formula; symmetry; method; result
CaPdAg; #74; r²SCAN; "interband ε2 (0.5 eV) 24; interband ε2 (0.75 eV) 50; interband ε2 (1 eV) 51; interband ε2 (1.25 eV) 24; interband ε2 (1.5 eV) 17; interband ε2 (2 eV) 12"
Cu2TiSb; #123; r²SCAN; "interband ε2 (0.5 eV) 21; interband ε2 (0.75 eV) 25; interband ε2 (1 eV) 20; interband ε2 (1.25 eV) 18; interband ε2 (1.5 eV) 20; interband ε2 (2 eV) 17"
Nb12RuSn3; #47; r²SCAN; "interband ε2 (0.5 eV) 124; interband ε2 (0.75 eV) 71; interband ε2 (1 eV) 55; interband ε2 (1.25 eV) 50; interband ε2 (1.5 eV) 41; interband ε2 (2 eV) 28"
P (phosphorus); #74; r²SCAN; "interband ε2 (3 eV) 28; interband ε2 (5 eV) 12"
Ba4SrGa5Sn; P-6m2; r²SCAN; "interband ε2 (3 eV) 15; interband ε2 (5 eV) 4.5"
ZrPd3Zn2; #164; r²SCAN; "interband ε2 (0.5 eV) 87; interband ε2 (0.75 eV) 56; interband ε2 (1 eV) 29; interband ε2 (1.25 eV) 18; interband ε2 (1.5 eV) 15; interband ε2 (2 eV) 10"
Cu3P (copper(I) phosphide); #164; r²SCAN; "interband ε2 (3 eV) 12; interband ε2 (5 eV) 7.4"
Sc2Hf3ZrN6; #12; r²SCAN; "interband ε2 (0.5 eV) 78; interband ε2 (0.75 eV) 24; interband ε2 (1 eV) 7.9; interband ε2 (1.25 eV) 3.5; interband ε2 (1.5 eV) 1.8; interband ε2 (2 eV) 0.68"
La4Mg5Ge6; #36; r²SCAN; "interband ε2 (0.5 eV) 14; interband ε2 (0.75 eV) 11; interband ε2 (1 eV) 11; interband ε2 (1.25 eV) 12; interband ε2 (1.5 eV) 15; interband ε2 (2 eV) 23"
Sc4AuAl12; Im-3m; r²SCAN; "interband ε2 (0.5 eV) 87; interband ε2 (0.75 eV) 45; interband ε2 (1 eV) 39; interband ε2 (1.25 eV) 37; interband ε2 (1.5 eV) 35; interband ε2 (2 eV) 33"
MgZrPt; #62; r²SCAN; "interband ε2 (0.5 eV) 77; interband ε2 (0.75 eV) 57; interband ε2 (1 eV) 39; interband ε2 (1.25 eV) 30; interband ε2 (1.5 eV) 27; interband ε2 (2 eV) 19"
Mg2In3Ga4; #2; r²SCAN; "interband ε2 (3 eV) 10; interband ε2 (5 eV) 1.9"
CaRhIn; #189; r²SCAN; "interband ε2 (0.5 eV) 83; interband ε2 (0.75 eV) 39; interband ε2 (1 eV) 47; interband ε2 (1.25 eV) 27; interband ε2 (1.5 eV) 19; interband ε2 (2 eV) 19"
Pd2IrTe4; C2/m; r²SCAN; "interband ε2 (0.5 eV) 83; interband ε2 (0.75 eV) 59; interband ε2 (1 eV) 41; interband ε2 (1.25 eV) 30; interband ε2 (1.5 eV) 23; interband ε2 (2 eV) 16"
Ti2PtGa; #123; r²SCAN; "interband ε2 (0.5 eV) 81; interband ε2 (0.75 eV) 48; interband ε2 (1 eV) 33; interband ε2 (1.25 eV) 27; interband ε2 (1.5 eV) 22; interband ε2 (2 eV) 17"
Zr3NiAl2C; #227; r²SCAN; "interband ε2 (3 eV) 13; interband ε2 (5 eV) 8.4"